Calculated properties

Within r2SCAN, Al$_{4}$Ti$_{5}$Zn [P4/mmm, #123] is found to have a cell volume of 158.8 Å³ and a number of atoms in the cell of 10.

Within r2SCAN+rVV10, O$_{8}$ReScW [P3m1, #156] is found to have a cell volume V of 172.0 Å³, a number of atoms in the cell of 11 and a volume per atom of 15.64 Å³.

BeBiHf [P4/nmm, #129] was studied in r2SCAN+rVV10, where its volume of the conventional unit cell (6 atoms) equals 127.3 Å³.

BaSr2S3 [C2/m] was studied in rev-vdW-DF2, where its unit-cell volume equals 708.8 Å³, its number of formula units Z equals 4 and its volume per atom equals 29.53 Å³.

Within PBEsol, GaPt$_{4}$Y$_{4}$ [C2/m, #12] is found to have a unit-cell volume of 378.9 Å³ and a number of formula units Z of 2.

HgNa$_{2}$Se$_{2}$ [Ibam, #72] was studied in r2SCAN+rVV10, where its unit cell volume equals 514.2 Å³ and its number of atoms in the cell equals 20.

FLa$_{2}$N$_{5}$Ta$_{2}$ [Cm, #8] was studied in r2SCANh, where its unit cell volume equals 271.0 Å³ and its number of atoms in the cell equals 20.

polar orthorhombic O$_{2}$Zr was studied in rigid-ion Morse (force field), where its unit cell volume equals 137.0 Å³ and its number of atoms in the cell equals 12.

Within r2SCAN, GaIn$_{3}$Mg [P$\bar{1}$, #2] is found to have a unit cell volume of 233.9 Å³ and a number of atoms in the cell of 10.

PdCu6Ge [P-6m2] was studied in r2SCAN+rVV10, where its cell volume (Z = 1) equals 98.32 Å³.

Within r2SCAN+rVV10, CdCsLiS$_{2}$ [I$\bar{4}$m2, #119] is found to have a unit cell volume of 252.2 Å³ and a number of formula units Z of 2.

Mg2Cd2Te3S [Pm] was studied in PET-MAD-S 1.6 (machine-learned potential), where its unit-cell volume equals 272.6 Å³ and its number of atoms in the cell equals 8.

Within LDA, ordered Zr$_{0.5}$Ti$_{0.5}$Si [Cmmm, #65] is found to have a cell volume of 124.4 Å³ and a number of atoms in the cell of 8.

Pt3SSe3Te2 [Cm] was studied in PET-OMAD-S (machine-learned potential), where its conventional cell volume equals 380.5 Å³, its number of formula units Z equals 2 and its volume per atom equals 21.14 Å³.

Within r2SCAN+rVV10, C10H18F6N4Si [P21/c] is found to have a cell volume V of 654.4 Å³, a number of atoms in the cell of 78 and a volume per atom of 8.390 Å³.

AsSc$_{2}$Se [P4/mmm, #123] was studied in PBEsol, where its unit cell volume (Z = 1) equals 78.72 Å³.

Within r2SCAN, CuGaHg$_{2}$O$_{4}$ [P2/m, #10] is found to have a unit cell volume (8 atoms) of 118.8 Å³.

Within r2SCAN, EuO$_{4}$Sb [P2$_{1}$/c, #14] is found to have a volume of the conventional unit cell of 309.6 Å³ and a number of formula units Z of 4.

BrF$_{2}$IO$_{2}$Pb$_{4}$ [Cmm2, #35] was studied in MS1, where its cell volume V equals 471.9 Å³, its number of atoms in the cell equals 20 and its volume per atom equals 23.59 Å³.

Ti2Nb4Mo8AlAg [C2/m] was studied in r2SCAN, where its cell volume V equals 518.5 Å³ and its number of formula units Z equals 2.

Within r2SCAN+SOC, Ag$_{3}$S$_{3}$SeV [R3m, #160] is found to have a volume of the conventional unit cell (hexagonal axes) of 654.1 Å³ and a number of atoms in the cell of 24.

Within PBEsol, Ba2YCu3O8 [P4/mmm] is found to have a volume of the conventional unit cell (14 atoms) of 169.5 Å³.

Cd4Hg2Se2Te3S [C2] was studied in r2SCAN, where its volume of the unit cell equals 755.2 Å³ and its number of atoms in the cell equals 24.

Zr5Pb3N [P63/mcm, #193] was studied in r2SCAN, where its unit cell volume equals 371.3 Å³ and its number of formula units Z equals 2.